Crystal; Space group; Case; Functional; Remark; E_f [eV atom⁻¹]
cesium indium plutonium bromide (Cs3InPu2Br9); C2/m, no. 12; -; r2SCAN+rVV10; -; -1.80
intermetallic Ag8CuNi; Cmmm, no. 65; -; DFT-HSE06; -; 0.09
titanium nickel silicide (TiNi2Si2); P4/mbm, no. 127; -; LAK; doubtful: it includes the strain energy of another functional's geometry; -0.38
MgHgS2; Cm; -; DFT-r2SCAN; -; -0.90
intermetallic TaNbMoPd; F-43m, no. 216; -; DFT-PBEsol; -; -0.10
Ni2HfGa; Fm-3m; -; r2SCAN-L; -; -0.51
rubidium sodium dysprosium chloride (Rb2NaDyCl6); Fm-3m, no. 225; -; r2SCAN+rVV10; -; -2.48
SbP; C2; -; r2SCAN+rVV10; -; 0.15
intermetallic Nb6Mo3Fe; P2_1/m, no. 11; -; DFT-r2SCAN; -; -0.04
intermetallic Sr2AgZn3; Imm2, no. 44; -; DFT-r2SCAN; -; -0.25
scandium indium oxide (Sc2InO); R-3m, no. 166; -; SevenNet-0 (machine-learned potential); doubtful: it relaxed to a cell whose proportions differ from the given one's by over 8%; -1.65
Ag2ZnSiS2TeSe; Cm; -; DFT-HSE06; -; -0.44
CaEuCl4; Cmmm; -; r2SCAN+rVV10; -; -2.77
francium lithium gadolinium bromide (Fr2LiGdBr6); Fm-3m, no. 225; -; r2SCAN+rVV10; -; -2.06
K6O2Se; P-31m; -; DFT-r2SCAN; -; -1.16
BaAg2CuV2O8; P-1, no. 2; -; DFT-r2SCAN; -; -1.99
RbCuAuSe2; Cmme; -; r2SCAN+rVV10; -; -0.54
ytterbium zinc germanide (Yb2Zn3Ge3); C2/m, no. 12; -; DFT-r2SCAN; -; -0.54
C15 LuRh2; Fd-3m, no. 227; r2SCAN-optimized structure; RPA; -; -0.70
sodium lithium actinium antimonide (NaLi2AcSb2); P-3m1, no. 164; -; DFT-HSE06; -; -0.98
Mn2GeS4; Fd-3m, no. 227; -; DFT-r2SCAN; -; -0.74
Ca3SiSe5; R-3m; -; DFT-r2SCAN; -; -1.61
intermetallic ScVNi2Sn2; Pmn2_1, no. 31; -; DFT-r2SCAN; -; -0.46
lithium neptunium tin chloride (Li2NpSnCl8); P-1, no. 2; -; r2SCAN+U; -; -1.81